Calculated properties

Formula	Space group	Case	Method	Remark	Result	experimental value
Ca2MgGa3	Cm	-	r2SCAN	-	worst-axis resistivity scaling figure of merit ρ0 × λ 45.0 ×10⁻¹⁶ Ω m²	-
Eu2(C4O4)2(C2O4)·4H2O	P21/c, #14	-	r²SCAN+rVV10	-	valence band effective density of states Nv at 300 K 7.2e+20 cm^-3; energy separation to the next valence band of the same spin 0.00 eV; energy spacing ΔE between the α- and β-spin valence-band tops 0.08 eV	-
Ta4W2Ti3	P-3m1	-	PET-MAD-S 1.6 (machine-learned potential)	-	average volume per atom 17 Å³ per atom	-
AgZnAlF6	P-31c, #163	-	HSE06	-	calculated direct band gap 4.65 eV; calculated energy gap including spin-orbit interaction 4.57 eV	-
LaRhP	I41md, #109	-	r²SCAN+SOC	-	calculated bandgap energy 0.0 eV	band gap = 0 eV (a metal, no gap)
HgCdTe2(100) [P-4m2] [zincblende (110)]/CdTe(110) [F-43m] heterojunction, fit 2	-	-	r²SCAN+rVV10	not checked against measurements	valence-band edge of the film above that of the substrate 0.20 eV; conduction-band edge of the film above that of the substrate -0.67 eV	-
CdCo2O4 spinel	-	temperature: 300, mass of: Cd, mass: 65.4	Boltzmann equation in r²SCAN, with Cd's mass set to 65.4	-	off-diagonal share of the phonon thermal conductivity at 300 K from r2SCAN Boltzmann transport with one atomic species assigned a different mass 3.38 %; 4-phonon to total scattering rate ratio τ_4ph⁻¹/τ_tot⁻¹ for heat-carrying modes with one element's mass rescaled (phonon BTE, r2SCAN, 300 K) 2.9 %; phonon MFP at 50% κL accumulation at 300 K from the r2SCAN BTE with the atomic mass of one element modified 73.0 nm; κL along a at 300 K (BTE, r2SCAN, one element's mass modified) 25.57 W m⁻¹ K⁻¹; κL along b at 300 K (r2SCAN, phonon BTE, modified mass for one element) 25.57 W m⁻¹ K⁻¹; lattice thermal conductivity along the c axis at 300 K (BTE, r2SCAN, one element's mass modified) 25.57 W m⁻¹ K⁻¹	-
AgScSnSe4	Imma, #74	-	r²SCAN+rVV10	-	density of states at the Fermi energy including spin-orbit interaction 0.015 per eV per atom	-